DFT results

| crystal | space group | functional | result |
|---|---|---|---|
| PoS | Cccm, no. 66 | r2SCAN+rVV10 | cell volume V 229.8 Å³; number of formula units Z 4 |
| ScGaAl2N4 | Cm, no. 8 | PBEsol | unit-cell volume 185.6 Å³; number of formula units Z 2 |
| Li7TaO6 | R3, no. 146 | PET-OMat-S+D3(BJ) (machine-learned potential) | cell volume V (hexagonal axes) 379.2 Å³; number of formula units Z 3 |
| Sr2GePtO6 | Fm-3m, no. 225 | rSCAN | unit cell volume (Z = 4) 470.1 Å³; volume per atom 11.75 Å³ |